DFT results

r2SCAN run on Nd(ClO4)3 (space group #176) finished: wavenumber ν̃ of the most intense IR line = 1053 1/cm, band strength A of the most intense IR absorption = 3396 km/mol, combined IR intensity of all vibrational modes = 9416 km/mol, highest polar LO phonon frequency = 1297 1/cm
PBEsol run on Zr3Ga3Al2 (space group Pmmm), +1.5% biaxial strain in the (100) plane, other dimensions held finished: electronic density of states near the Fermi level (within about 0.2 eV) = 0.508 states/eV per atom, E_strain = 5.807 meV/atom, average of the two in-plane principal stresses (tension taken as positive) = 3.312 GPa
r2SCAN run on Cd4AsSe2I (space group #40) finished: E_form = -0.58 eV per atom
r2SCAN+rVV10 shifted to the HSE06 gap run on Na3AgPu2Se6 (space group #12) finished: calculated absorption onset relative to the band gap = 0.17 eV, direct absorption onset at α = 10 μm⁻¹ = 1.07 eV, 589 nm absorption coefficient due to k-conserving transitions = 12 per μm, ideal solar cell efficiency for a 0.5 μm thick absorber with direct absorption only = 24.0 %
r2SCAN run on Y2CuAg (space group #38) finished: interband ε2 at 3 eV = 5.7, interband ε2 at 5 eV = 3.5
r2SCAN+U run on Ba3Mn2Ge4O14 (space group #5) finished: calculated smallest direct gap = 1.78 eV
r2SCAN run on Hf3PdN (space group Cmcm) finished: mean Bader charge on hafnium atoms = 1.41 e, mean Bader charge on palladium atoms = -2.20 e, mean Bader charge on nitrogen atoms = -2.02 e
LDA run on RbYSnBr6 (space group P312) (remark: doubtful) finished: average electron effective mass = 1.46 m_e
r2SCAN + SOC run on Co2ZnIn (space group Pmmm) finished: spin magnetization = 0.64 T
r2SCAN + SOC run on Cu2HgSnSeS3 (space group #8), negative charge carriers (e⁻) (remark: The undoped crystal's own electrons and holes change the coefficient by 10 μV/K or more up to 10¹⁸ per cm³ at 300 K, up to 10¹⁹ at 600 K and up to 10¹⁹ at 900 K, and the second set's often at heavier doping and lower temperature too. Those values hang on the gap, and on giving electrons and holes the same relaxation time. r2SCAN usually makes a gap too narrow. HSE06 gives these bands a gap of 0.62 eV) finished: Seebeck coefficient (1e+18 cm⁻³ doping, 900 K) = -51 uV/K, Seebeck coefficient (1e+19 cm⁻³ doping, 900 K) = -71 uV/K, Seebeck coefficient (1e+20 cm⁻³ doping, 900 K) = -110 uV/K
PBEsol run on Mg4CoSTe4 (space group I-4) finished: E_form = -0.65 eV per atom
r2SCAN run on melilite-type Ba2CdGe2O7 finished: n(Ba 5p) per atom summed over filled states = 5.9, barium 5p band centre (filled states only, valence band top at zero) = -10.09 eV, n(Cd 4d) per atom summed over filled states = 10, cadmium 4d band centre (filled states only, valence band top at zero) = -5.80 eV, n(Ge 4s) per atom summed over filled states = 0.5, germanium 4s band centre (filled states only, valence band top at zero) = -6.31 eV
r2SCAN run on La3Ni2PtZn3 (space group P-62m) finished: unscreened plasma frequency = 3.62 eV, square root of the mean-square Fermi velocity = 3.74 ×10⁵ m/s, interconnect figure of merit ρλ = 15.2 ×10⁻¹⁶ Ω m², minimum plasma frequency = 3.26 eV, largest principal plasma frequency = 4.26 eV, ρλ along the most favorable axis = 10.5 ×10⁻¹⁶ Ω m²
PET-OMAD-S (machine-learned potential) run on Pb4SnSTe4 (space group R-3m) finished: volume = 31.3 Å3/atom
r2SCAN run on CaFeCoGe2 (space group #119) finished: largest sphere-integrated spin magnetic moment = 2.52 μ_B
r2SCAN+rVV10 run on Pb2EuS3 (space group P-3m1) finished: Eu atomic magnetic moment μ(Eu) = 6.79 μ_B
r2SCAN run on BaTiSi3O9 (space group P-6c2) finished: largest linear electro-optic coefficient = 2.07 pm/V, maximum electro-optic figure of merit n³r = 11.2 pm/V, maximum electro-optic figure of merit n³r/ε (ε along the field) = 1.11 pm/V
PET-OMat-S (machine-learned potential) run on MgGa2Te4 (space group #39) finished: volume = 33.4 Å3/atom
PET-OMAD-S (machine-learned potential) run on Zn2Ge2P3As (space group C2) finished: E_form = -0.19 eV per atom
r2SCAN run on Hf4CN (space group #109) finished: volume = 15.8 Å3/atom
r2SCAN run on Ta3Be2 (space group P4/mbm) finished: number of interstitial electrons per formula unit = 0.79
r2SCAN + SOC run on Na2HfI6 (space group R-3) finished: electronic band gap at the r2SCAN+SOC level = 2.17 eV
r2SCAN run on In2AlPAs2 (space group #164) finished: electronic density of states near the Fermi level (within about 0.2 eV) = 0.449 states/eV per atom
r2SCAN+U run on Rb2InMoF6 (space group Fm-3m) finished: splitting between the top valence band and the next same-spin band = 0.27 eV